Crystal  Method  Result
P63/mmc Ti3AlC2 (0001) on top of Fm-3m SrS (100)  r2SCAN+rVV10  shortest distance across 2.56 Å; interface dipole 2.87 eV
P63/mmc Cr2AlC (0001) on top of P-3m1 AgScSe2 (10-12), fit 3  r2SCAN+rVV10  shortest distance across 2.42 Å; interface dipole 0.411 eV
Pm-3m SrTl (110) on top of Fddd Sc2Te3 (001)  r2SCAN+rVV10  shortest distance across 3.04 Å; interface dipole -1.33 eV
Fm-3m NbN (100) on top of C2/m MgV2O6 (201)  r2SCAN+rVV10  shortest distance across 1.90 Å; interface dipole -2.84 eV
P63/mmc Mo2GaC (10-10) on top of F-43m ZnTe (110)  r2SCAN+rVV10  shortest distance across 2.52 Å; interface dipole -0.0378 eV
R3m NiS (10-11) on top of P63/mmc Ti3Al (0001), fit 2  r2SCAN+rVV10  shortest distance across 2.31 Å
I-42d SiO2 (110) on top of Fm-3m HfO2 (110), fit 2  r2SCAN+rVV10  shortest distance across 1.62 Å
Fm-3m Cu (100) on top of Pmc21 ScAlN2 (010) [wurtzite (10-10)]  r2SCAN+rVV10  shortest distance across 2.00 Å; interface dipole 2.08 eV
P63/mmc RhTe (10-10) on top of Pm-3m KMgF3 (110)  r2SCAN+rVV10  shortest distance across 3.23 Å; interface dipole -0.51 eV
Fm-3m NbN (100) on top of Fm-3m GeTe (100)  r2SCAN+rVV10  shortest distance across 2.98 Å; interface dipole -0.32 eV
P-62m Pd2Si(0001) on P63/mmc BN(0001)  r2SCAN+rVV10  shortest distance across 3.01 Å; interface dipole 0.94 eV
P63/mmc Hf (0001) on top of C2/c SrSiO3 (10-1)  r2SCAN+rVV10  shortest distance across 2.19 Å; interface dipole 2.11 eV
Cmcm YBO3 (100) on top of Cmcm SnSe (010)  r2SCAN+rVV10  shortest distance across 2.35 Å
P3221 SiO2 (01-11) on top of I4/mmm Ca4Bi2O (001)  r2SCAN+rVV10  shortest distance across 2.12 Å